We ran r²SCAN+rVV10 on amorphous hafnium zirconium oxynitride (Zr/(Hf+Zr) = 0.2, N/(N+O) = 0.5) (remark: a learned potential made the glass) and found that its mass density (ρ) is 9.24 g/cc. When Ga2Se2S in Cc is calculated with r²SCAN shifted to the HSE06 gap, the calculated energy difference ΔE (absorption onset minus band gap) is 0.13 eV, the optical absorption edge at 10 μm⁻¹ (direct transitions only) is 3.60 eV, the α at 589 nm (direct transitions only) is 0.00 per μm and the photovoltaic efficiency limit of a 0.5 μm film from direct optical transitions is 8.3 %. When PtSr₂ in Fm-3m is calculated with r2SCAN, the Sr 4d partial density of states at the Fermi level per eV per Sr atom is 0.086 and the Pt 5d partial density of states at the Fermi level per eV per Pt atom is 0.017. We ran HSE06 on the N self-interstitial in wurtzite AlN and found that its ZPL (e⁻ capture at q = 0) is 2.86 eV, its relaxation energy for electron capture in charge state 0 is 1.21 eV, its free-to-bound emission peak (radiative electron capture, initial q = 0) is 1.65 eV and its 300 K emission peak width (FWHM) for capture of a CBM electron by the 0 charge state is 0.81 eV. We ran r2SCAN on Lu4HfGe2O12 in C2/m (temperature: 300) and found that its c-axis phonon thermal conductivity κ_ph at T = 300 K (Boltzmann transport equation, r²SCAN meta-GGA) is 11.75 W/m·K. When ZnPt₉Mg₂ in P4/mmm is calculated with r2SCAN, the worst-axis ρ_0λ is 8.74 ×10⁻¹⁶ Ω m². We ran r²SCAN with HSE06 band edges on an Yb₃Si₅ contact on H-terminated diamond(110) (remark: this method failed its lab check) and found that its Schottky barrier height for electrons is 3.91 eV and its Schottky barrier height for holes is 1.38 eV. We ran r2SCAN on KAsO₃ in P2₁2₁2₁ and found that its mean vibrational wavenumber of the K sublattice is 113 cm^-1, its mean vibrational wavenumber of the As sublattice is 309 cm^-1 and its mean vibrational wavenumber of the O sublattice is 436 cm^-1. When GaInZnTe₂S₂ in C2 is calculated with r²SCAN+rVV10, the bulk modulus is 40 GPa. We ran r²SCAN with HSE06 band edges on a MgRh contact on Si(100) (remark: this method failed its lab check) and found that its Schottky barrier height for electrons is 0.54 eV and its Schottky barrier height for holes is 0.57 eV. We ran HSE06 on GaSe2 in P1 and found that its calculated min. direct gap is 1.64 eV and its bandgap calculated with spin–orbit coupling (SOC) is 1.58 eV. We ran r2SCAN on Al₉Ir₉Ba₂ in P4/nmm and found that its calculated band gap is 0.0 eV. When Cd₃OsSc₄ in P4/mmm is calculated with r2SCAN, the 3d-projected electron count per Sc site in the occupied bands is 2.0, the scandium 3d band centre (filled states only, Fermi level at zero) is -1.63 eV, the 5d-projected electron count per Os site in the occupied bands is 7.2, the osmium 5d band centre (filled states only, Fermi level at zero) is -2.17 eV, the 4d-projected electron count per Cd site in the occupied bands is 9.9 and the cadmium 4d band centre (filled states only, Fermi level at zero) is -8.95 eV. We ran rev-vdW-DF2 on HfSnSe2Te2 in C2/m and found that its formation enthalpy is -0.6 eV per atom. When ordered CuTe₀.₇₅S₀.₂₅ in Pmn2₁ is calculated with r²SCAN+rVV10, the formation enthalpy is -0.1 eV per atom. When AgPd₆Ba₁₂ in Im-3 is calculated with r2SCAN, the number of electrons outside the atoms per formula unit is 0.82. We ran r²SCAN+rVV10 with HSE06 band edges on an AlInN₂(110) [Pmc2₁] [wurtzite (10-10)]/AgCd₂GaS₄(110) [Pmn2₁] stack and found that its valence band discontinuity ΔE_v (positive if higher in the film) is -0.320 eV and its conduction band discontinuity ΔE_c (positive if higher in the film) is -0.0309 eV. We ran r²SCAN+rVV10 with HSE06 band edges on P63/mmc LaSeF(10-10) on Pnma Sb2Se3(100) and found that its valence band discontinuity ΔE_v (positive if higher in the film) is 0.14 eV and its conduction band discontinuity ΔE_c (positive if higher in the film) is 1.24 eV. We ran r2SCAN on a self-trapped hole in LiTa3O8 in C2/c and found that its polaron self-trapping energy is 0.77 eV, its energy level above the valence band maximum is 2.18 eV, its lattice distortion energy is 1.41 eV and its migration barrier is 0.33 eV. We ran HSE06 on GaPtTiLi in F-43m and found that its calculated band gap is 1.8 eV. When Ga₂AgRhLa in P4/nmm is calculated with r2SCAN, the elastic tensor component C11 is 151 GPa, the elastic tensor component C12 is 72.4 GPa, the elastic tensor component C13 is 76.1 GPa, the elastic tensor component C33 is 117 GPa, the elastic tensor component C44 is 29.6 GPa and the elastic tensor component C66 is 43.2 GPa. We ran r2SCAN on β-CrK₂O₄ and found that its rate of change of the band gap with pressure is -1.9 meV/GPa, its calculated bandgap volume deformation potential α_V is 0.06 eV, its calculated direct-gap volume deformation potential a_V is 0.06 eV and its B is 29.8 GPa. Experiment gives it a bulk modulus of 26 GPa. When Ba₂AsF₇ in C2/c is calculated with HSE06, the calculated min. direct gap is 7.03 eV and the bandgap calculated with spin–orbit coupling (SOC) is 6.97 eV. We ran LDA on AuSr₂Sb in Amm2 and found that its lowest zone-center optical phonon frequency (negative if imaginary) is 57.78 cm^-1.